Hf2S3Te (P3m1); r²SCAN+rVV10; volume of the unit cell 144.3 Å³; number of formula units Z 1
Y2Sn3Si2 (C2/m); HSE06 hybrid DFT; volume of the unit cell 327.4 Å³; number of formula units Z 2
NiAgPt5 (R3m); PET-OMat-S (machine-learned potential); cell volume V (hexagonal axes) 320.3 Å³; number of formula units Z 3; volume per atom 15.25 Å³
Sr2GaNbO6 (I4/m); r2SCAN meta-GGA; conventional cell volume 245.2 Å³; number of atoms in the cell 20; volume per atom 12.26 Å³
Cu3GeTe2 (P6_3/mmc); vdW-DF3-opt2; unit cell volume 235.6 Å³; number of formula units Z 2; volume per atom 19.63 Å³
CoAs2O6 (P-31m); HSE06 hybrid DFT (remark: not the ground state); unit cell volume 89.14 Å³; number of formula units Z 1
Nb3VC3Si (P3m1); DFT (PBE); cell volume V (16 atoms) 192.7 Å³
EuRhAlH (P4/nmm); r2SCAN meta-GGA; volume of the conventional unit cell (8 atoms) 135.3 Å³